formula, symmetry, case, theory, remark, result
CsDyS4, P4/nbm, small electron polaron, r2SCAN+rVV10, -, trapping energy 0.57 eV; level depth from the CBM (E_CBM − E) 1.68 eV; strain energy of the distorted lattice 1.11 eV
Ba2ZnF6, I4/mmm, hole self-trapping, r2SCAN meta-GGA, -, trapping energy 1.17 eV; level position above the VBM 2.84 eV; strain energy of the distorted lattice 1.60 eV; activation energy for hopping 0.40 eV
HfAs2O7, P2_1/c, hole self-trapping, r2SCAN meta-GGA, -, trapping energy 0.97 eV; level position above the VBM 2.54 eV; strain energy of the distorted lattice 1.57 eV
AgBiP2S6, P-1, small electron polaron, r2SCAN+rVV10, no self-trapped carrier was found, trapping energy 0.00 eV
LiNbO3-type MgTiO3, R3c, small electron polaron, r2SCAN meta-GGA, -, trapping energy 0.50 eV; level depth from the CBM (E_CBM − E) 1.36 eV; strain energy of the distorted lattice 0.86 eV; activation energy for hopping 0.09 eV
YSc3O6, Ia-3, small electron polaron, r2SCAN meta-GGA, no self-trapped carrier was found, trapping energy 0.00 eV
ZnSnF6, R-3, hole self-trapping, r2SCAN meta-GGA, -, trapping energy 1.14 eV; level position above the VBM 2.52 eV; strain energy of the distorted lattice 1.38 eV; activation energy for hopping 0.47 eV
Ca2Ge3O8, C2/m, hole self-trapping, r2SCAN meta-GGA, -, trapping energy 0.81 eV; level position above the VBM 2.05 eV; strain energy of the distorted lattice 1.24 eV; activation energy for hopping 0.37 eV
C18H18Br2N2, P21/c, self-trapped hole, r2SCAN+rVV10, -, trapping energy 0.47 eV; level position above the VBM 1.49 eV; strain energy of the distorted lattice 1.02 eV
Mg4Sb2O9, P-3c1, self-trapped electron, r2SCAN meta-GGA, -, trapping energy 0.12 eV; level depth from the CBM (E_CBM − E) 1.57 eV; strain energy of the distorted lattice 1.45 eV; activation energy for hopping 0.12 eV
AlGeO3, P-31m, small electron polaron, r2SCAN meta-GGA, -, trapping energy 0.24 eV; level depth from the CBM (E_CBM − E) 1.64 eV; strain energy of the distorted lattice 1.40 eV
orthorhombic Y2W3O12, Pbcn, self-trapped hole, r2SCAN meta-GGA, -, trapping energy 0.67 eV; level position above the VBM 1.63 eV; strain energy of the distorted lattice 0.96 eV; activation energy for hopping 0.26 eV
LaSbS2Br2, P2_1/c, small electron polaron, r2SCAN+rVV10, -, trapping energy 0.49 eV; level depth from the CBM (E_CBM − E) 1.43 eV; strain energy of the distorted lattice 0.94 eV; activation energy for hopping 0.35 eV
ordered Mg0.75Hg0.25Se, Pmn2_1, hole self-trapping, r2SCAN+rVV10, -, trapping energy 0.11 eV; level position above the VBM 0.98 eV; strain energy of the distorted lattice 0.87 eV
C12H18Br4, Cc, self-trapped electron, r2SCAN+rVV10, -, trapping energy 1.56 eV; level depth from the CBM (E_CBM − E) 3.61 eV; strain energy of the distorted lattice 2.05 eV
Ag2GeTe2S, Cmc2_1, small electron polaron, r2SCAN+rVV10, no self-trapped carrier was found, trapping energy 0.00 eV